crystal  space group  system  theory  remark  E − E(FM start) [meV per Co atom]
CoSeS  Pmn2₁, no. 31  spin-unpolarized  r2SCAN  doubtful: it includes the strain energy of another functional's geometry  156.8